Calculated properties

Crystal & Symmetry & Method & Energy separation between the two highest valence bands [eV] \\
\hline
CuK2AsCl6 & C2, no. 5 & r2SCAN+rVV10 & 0.53 \\
Mg5SnO10B2 & C2/m, no. 12 & r2SCAN meta-GGA & 0.01 \\
TaK3O4 & Fmm2, no. 42 & r2SCAN meta-GGA & 0.02 \\
Ba2HOBr & P3m1, no. 156 & r2SCAN+rVV10 & 0.03 \\
InLaBaS4 & P21/m, no. 11 & r2SCAN+rVV10 & 0.16 \\
normal spinel Mg2TiO4 & Fd-3m & r2SCAN meta-GGA & 0.00 \\
AgKCsSb & P21/m, no. 11 & r2SCAN+rVV10 & 0.27 \\
ReYbN3 & C2/c, no. 15 & r2SCAN meta-GGA & 0.00 \\